{"compound": "Zr3Ir2NiZnAl2", "space_group": "Amm2, #38", "method": "HSE12s", "unit-cell volume (18 atoms) [Å³]": 299.1}
{"compound": "Ba2AlTaN4", "space_group": "I-4", "method": "r2SCAN meta-GGA", "volume of the unit cell [Å³]": 273.8, "number of atoms in the cell": 16, "volume per atom [Å³]": 17.11}
{"compound": "LiHfZrIr2CuSn2", "space_group": "R3m", "method": "r2SCAN+rVV10", "unit-cell volume (hexagonal axes) [Å³]": 398.4, "number of formula units Z": 3}
{"compound": "FeNiCu2", "space_group": "P4mm", "method": "optPBE-vdW", "conventional cell volume (Z = 1) [Å³]": 47.05}
{"compound": "Zr3Sn", "space_group": "Pmmn", "method": "DFT (PBEsol)", "volume of the unit cell (Z = 2) [Å³]": 173.6}
{"compound": "Tl2Cr2O7", "space_group": "P-1, #2", "method": "r2SCAN meta-GGA", "volume of the unit cell (22 atoms) [Å³]": 369.2}
{"compound": "Lu4SiGe3O14", "space_group": "R-3m", "method": "r2SCAN meta-GGA", "unit cell volume (hexagonal axes) [Å³]": 692.9, "number of formula units Z": 3}
{"compound": "α-MnTe", "space_group": "P63/mmc, #194", "method": "HSE06 hybrid DFT", "cell volume (Z = 2) [Å³]": 100.2}
{"compound": "Hf4SnS5Se5", "space_group": "P3m1, #156", "method": "SevenNet-0+D3(BJ) (machine-learned potential)", "cell volume (Z = 1) [Å³]": 341.4, "volume per atom [Å³]": 22.76}
{"compound": "Hg2ZnSe2Te", "space_group": "I-4m2, #119", "method": "DFT-LDA", "volume of the conventional unit cell (Z = 2) [Å³]": 327.3, "volume per atom [Å³]": 27.27}
{"compound": "Cd4ZnO5", "space_group": "R3m", "method": "DFT (PBEsol)", "unit cell volume (hexagonal axes) [Å³]": 460.7, "number of formula units Z": 3}
{"compound": "NbMoSe4", "space_group": "P-6m2, #187", "method": "r2SCAN+rVV10", "unit-cell volume (6 atoms) [Å³]": 129.2, "volume per atom [Å³]": 21.54}
{"compound": "CaPd4Ga3", "space_group": "P63/mmc, #194", "method": "r2SCAN meta-GGA", "unit cell volume (Z = 2) [Å³]": 267.2}
{"compound": "Rb2KAu6", "space_group": "P4/mmm, #123", "method": "r2SCAN meta-GGA", "volume of the conventional unit cell (Z = 1) [Å³]": 292.1}
{"compound": "RbFeCl3", "space_group": "Pm-3m, #221", "method": "MACE-MPA-0 (machine-learned potential)", "unit cell volume (5 atoms) [Å³]": 125.4}
{"compound": "CoAl2", "space_group": "P-3m1", "method": "MEAM (force field)", "remark": "doubtful: it relaxed to a cell whose proportions differ from the given one's by over 8%", "unit-cell volume [Å³]": 41.71, "number of atoms in the cell": 3, "volume per atom [Å³]": 13.90}